Computed values

ordered In<sub>0.5</sub>Ga<sub>0.5</sub>S [P-3m1, no. 164] was studied in PET-OMat-S+D3(BJ) (machine-learned potential), where its volume of the conventional unit cell equals 191.1 Å³ and its number of atoms in the cell equals 8.
Within r²SCAN, Sr<sub>3</sub>Ni<sub>6</sub>Si<sub>2</sub>P<sub>4</sub> [Immm, no. 71] is found to have a unit-cell volume (Z = 2) of 498.0 Å³.
Within r²SCAN, CaAl3Au4 [P4/mmm] is found to have a cell volume V (Z = 1) of 142.3 Å³.
Within r²SCAN, Re<sub>3</sub>RuO [P-3m1, no. 164] is found to have a unit cell volume of 135.6 Å³ and a number of formula units Z of 2.
Within r²SCAN+rVV10, HfSnPt2S8 [P2/m] is found to have a volume of the conventional unit cell (12 atoms) of 251.0 Å³ and a volume per atom of 20.91 Å³.
Within r²SCAN, Ti7MoN8 [Fm-3m] is found to have a unit cell volume of 610.6 Å³ and a number of atoms in the cell of 64.
wurtzite AlN [P63mc] was studied in PET-OMAD-S (machine-learned potential), where its conventional cell volume equals 41.86 Å³ and its number of formula units Z equals 2.
Al<sub>4</sub>As<sub>2</sub>Se<sub>3</sub> [R-3m, no. 166] was studied in r²SCAN+rVV10, where its unit cell volume (hexagonal axes) equals 602.6 Å³, its number of atoms in the cell equals 27 and its volume per atom equals 22.32 Å³.
Ga4PAs2Sb [I-42m] was studied in WC, where its cell volume equals 382.0 Å³, its number of atoms in the cell equals 16 and its volume per atom equals 23.88 Å³.
CaMg<sub>6</sub>Ga<sub>2</sub> [P4/mmm, no. 123] was studied in r²SCAN, where its unit cell volume equals 204.2 Å³ and its number of atoms in the cell equals 9.
Within GGA-PBEsol, ordered Cd<sub>0.8</sub>Hg<sub>0.2</sub>S [R-3m, no. 166] is found to have a volume of the unit cell (hexagonal axes, 30 atoms) of 597.1 Å³.
Within GGA-PBEsol, CaZn<sub>5</sub> [P6/mmm, no. 191] is found to have a volume of the conventional unit cell (6 atoms) of 100.1 Å³.
MnCuAu4 [P4/mmm] was studied in r²SCAN, where its unit cell volume (Z = 1) equals 97.38 Å³.
AgHgCd [I4mm, no. 107] was studied in r²SCAN+rVV10, where its unit cell volume (Z = 2) equals 118.0 Å³.
Within GGA-PBEsol, Na<sub>2</sub>CaGeCl<sub>6</sub> [R3, no. 146] is found to have a cell volume (hexagonal axes, 30 atoms) of 758.7 Å³.
C<sub>16</sub>H<sub>12</sub>S<sub>2</sub> [P2<sub>1</sub>, no. 4] was studied in r²SCAN+D3(BJ) (remark: doubtful: the cell isn't fully relaxed), where its volume of the conventional unit cell equals 616.2 Å³ and its number of atoms in the cell equals 60.
CoAl<sub>3</sub> [P-6m2, no. 187] was studied in GGA-PBEsol, where its unit cell volume equals 55.99 Å³ and its number of formula units Z equals 1.
CsAg<sub>2</sub>PaTe<sub>2</sub>S<sub>2</sub> [C2/m, no. 12] was studied in r²SCANh, where its unit cell volume equals 501.6 Å³ and its number of atoms in the cell equals 16.
Ag<sub>2</sub>GaSbSe<sub>4</sub> [Cmme, no. 67] was studied in r²SCAN, where its unit cell volume (32 atoms) equals 708.3 Å³.
ScIrRhGa [F-43m, no. 216] was studied in HSE, where its unit cell volume equals 237.4 Å³ and its number of formula units Z equals 4.
TaNbC<sub>2</sub> [R3m, no. 160] was studied in GGA-PBEsol, where its cell volume (hexagonal axes) equals 134.2 Å³, its number of formula units Z equals 3 and its volume per atom equals 11.19 Å³.
Ca<sub>2</sub>FeH<sub>6</sub> (dicalcium iron hexahydride) [Fm-3m, no. 225] was studied in r²SCAN, where its volume of the conventional unit cell equals 341.6 Å³ and its number of atoms in the cell equals 36.
Within r²SCAN, Ti<sub>2</sub>Ni<sub>2</sub>GeSi [P2<sub>1</sub>/m, no. 11] is found to have a conventional cell volume of 160.3 Å³ and a number of formula units Z of 2.
Within r²SCAN+rVV10, SrNb<sub>3</sub>Se<sub>6</sub> [P6<sub>3</sub>/mcm, no. 193] is found to have a cell volume (Z = 2) of 495.0 Å³.